crystal; space group; case; functional; remark; result
ZrAuBr6; P-1; -; rVV10; -; "density of states within about 0.2 eV of the Fermi energy 0.580 states/eV per atom; modulus of rigidity (Hill average) 10.72 GPa; Young's modulus E in the Hill approximation 28.08 GPa; Poisson's ratio from the Hill-averaged bulk and shear moduli 0.309"
V2AuN; R-3m; -; DFT (r2SCAN); -; "N NQCC (absolute value) 0.170 MHz; highest N NQR frequency 0.127 MHz"
Pt2InGe2; C2/m; -; DFT (r2SCAN); -; "indium electric field gradient (Vzz) -23.3 ×10²¹ V/m²; asymmetry parameter of the electric field gradient at In 0.75; In NQCC (absolute value) 434 MHz; highest In NQR frequency 68.9 MHz; germanium electric field gradient (Vzz) 5.95 ×10²¹ V/m²; asymmetry parameter of the electric field gradient at Ge 0.65"
tetragonal gadolinium niobate; -; -; DFT (r2SCAN); without LO-TO splitting; highest-frequency Γ mode without LO–TO splitting 803 cm⁻¹
Fr2CuO2; I4/mmm; -; r2SCAN+rVV10; -; "wavelength of the reflectance dip 510 nm; reflectance at the dip 5 %"
C14H10ClN3Pd; C2/c; -; r2SCAN+rVV10; -; "convex hull distance ΔE_hull 236 meV/atom; E_coh per atom 5.23 eV atom⁻¹; density 2.00 g cm⁻³"
Ca4ZnIn3; P4/mmm; -; DFT (r2SCAN); -; "elastic constant C11 57.0 GPa; elastic constant C12 23.9 GPa; elastic constant C13 32.0 GPa; elastic constant C33 51.5 GPa; elastic constant C44 39.4 GPa; elastic constant C66 38.1 GPa"
diamond-cubic Ge; Fd-3m; Al on Ge's site next to Ga on Ge's site; hybrid DFT (HSE06); shallow levels aren't counted; most negative stable charge state -2 e
beta-Ca3Al2N4; -; lithium-on-calcium substitution (Li_Ca), reduced coordinates (0, 0.1, 0.25), position 4e; DD-RSH-CAM; -; "transition level ε(0/−1) measured from the VBM 0.76 eV; transition level ε(0/−1) measured down from the CBM 3.74 eV"
NbCu; Cmcm; -; DFT (r2SCAN); -; "elastic constant C44 73.5 GPa; elastic constant C55 60.6 GPa; elastic constant C66 16.5 GPa"
C6H12Te2; P-1; using the C6H12Se2 cell parameters; DFT (r2SCAN); -; CBM effective mass 1.55 m0
Hf2ZrCo4As4; Pm; -; DFT (r2SCAN); -; "hafnium 5d density of states at the Fermi energy per eV per hafnium atom 0.31; zirconium 4d density of states at the Fermi energy per eV per zirconium atom 0.28; cobalt 3d density of states at the Fermi energy per eV per cobalt atom 0.55; arsenic 4s density of states at the Fermi energy per eV per arsenic atom 0.010; arsenic 4p density of states at the Fermi energy per eV per arsenic atom 0.083"